Formula  Space group  Theory  Wavelength (dip in reflectance) [nm]  Reflectance (dip in reflectance) [%]
Ni2Pt2SnSi  P4mm  r²SCAN  460  45
Sr3Pt2Ge4  C2/m  r²SCAN  420  38
NbFeRu2  Fm-3m  r²SCAN  600  51
Ca3Ag3AsP2  P-62m  r²SCAN  630  35
ScCuIn  P-6m2  r²SCAN  400  34
SrNi3Zn2  P6/mmm  r²SCAN  460  42
SrLa2Mg9  R-3m  r²SCAN  520  62
LaNi5In7  Imm2  r²SCAN  600  50
HfIrZn11  C2/m  r²SCAN  480  50
TiFe5  Cmmm  r²SCAN  410  50
Hf3AuC  Pm-3m  r²SCAN  610  40
Sc3RuIn3Si2  P-62m  r²SCAN  630  46
CrFeNi  I4mm  r²SCAN  460  55
Zr3PtC  Imma  r²SCAN  410  35
Sc4Ru2CuGa  R-3m  r²SCAN  660  39
La2PdGa12  P4/nbm  r²SCAN  650  57